At the r2SCAN with HSE06 band edges level, Mg on Cu's site in Cu2CdSnSe2S2 in C2 (in the growth that favours it most) shows a midgap formation energy of 0.39 eV.
At the GGA-PBEsol level, rhombohedral BaCaBiBr in R-3m (in the unit cell of BaCaSbBr) shows a bulk modulus B0 of 33 GPa.
According to PBEsol+DMFT, TiMoS2Te2 in P3m1 has a highest long-lived on-site d-electron moment in the paramagnetic (PM) phase of 0.136 μB and an instantaneous d-shell moment (maximum over sites) of 1.779 μB.
At the r²SCAN level, tetragonal ScNi4Ga8 in I4/mmm shows a resistivity × MFP, worst axis of 15.9 ×10⁻¹⁶ Ω m².